With DFT (PBEsol), we obtain for CY2 [R-3m, No. 166] (uniaxially strained by +3% along [0001], zero transverse strain) a lowest optical phonon at the zone centre (negative if imaginary) of 133.7 cm⁻¹, a resistivity from phonons at 300 K (in the basal plane) of 33.25 μΩ cm, a resistivity from phonons at 300 K (along c) of 111.8 μΩ cm, an electron-phonon coupling constant λ of 0.289 and an electrons' mean free path at 300 K of 4.934 nm. When unstrained CY2 (R-3m) is measured, the resistivity is 446 μΩ cm (293 K). Calculations on LiAsH2 [P-421m] with DFT (r2SCAN) yield a density of 2.29 g/cm³, an energy above competing phases of 127 meV/atom and a cohesive energy of 2.44 eV/atom. With DFT (r2SCAN), we obtain for AuF6Rb [R-3, No. 148] a volume of 16 Å³ per atom. Calculations on Cu3P [P63/mmc, No. 194] with r²SCAN+rVV10 yield a magnetic moment of 0.0 μB per atom. With PET-OMat-S (machine-learned potential), we obtain for SnGeTe2 [P4/mmm] a formation energy of -0.2 eV per atom. With r²SCAN+U, we obtain for O4TiV [Pc, No. 7] a density of 4.47 g/cm³ and an energy above competing phases of 16 meV/atom. Calculations on a nanosheet of S2Zr [P-3m1, No. 164] (3L) with DFT-LDA yield a cleavage energy of 0.2 J/m². With DFT (r2SCAN), we obtain for B4GaMo2Sc [P-6m2, No. 187] a volume of 11 Å³ per atom. With DFT (r2SCAN), we obtain for B3BaClO5 [P-421m, No. 113] a density of 3.39 g/cm³, an energy above competing phases of 81 meV/atom and a cohesive energy of 6.30 eV/atom. Calculations on Nb2TaW [F-43m, No. 216] with SevenNet-l3i5 (machine-learned potential) yield an elastic constant C11 of 268.9 GPa, an elastic constant C12 of 182.1 GPa and an elastic constant C44 of -3.73 GPa. Calculations on Cl12PbZn4 [P312, No. 149] with rev-vdW-DF2 yield a formation energy of -1.1 eV per atom. With DFT (r2SCAN), we obtain for CsSc2Se6 [Immm, No. 71] a density of 4.53 g/cm³, an energy above competing phases of 126 meV/atom, a cohesive energy of 3.93 eV/atom and a states at Fermi level of 0.37 per eV per atom.